Computed values

| crystal | symmetry | system | theory | redness (a*) | CIE b* | C* | integrated solar absorptance A_sol of an optically flat surface [%] | light transmittance τ_v of a layer of thickness 10 nm under daylight illumination [%] | spectral bandwidth of optical hyperbolicity [eV] |
|---|---|---|---|---|---|---|---|---|---|
| NaSc2ZrO2N2 | R-3m | wavelength: 633, thickness: 10 | DFT (PBEsol) | -3 | 23 | 24 | 58 | 60 | 1.20 |
| GaS2 | R3m | wavelength: 633, thickness: 10 | r2SCAN meta-GGA | 10 | 7 | 12 | 73 | 87 | 0.64 |